{"formula": "beta-BaV2P4O14", "xc": "r²SCAN+U", "hole mass (at 3° from b) [m_e]": 2.2, "hole mass (at 18° from the normal to the ab plane) [m_e]": 7.5}
{"formula": "KHf2(PO4)3", "sg": "R-3c", "xc": "DFT-r2SCAN", "hole mass (in the ab plane) [m_e]": 1.8, "hole mass (along c) [m_e]": 6.4}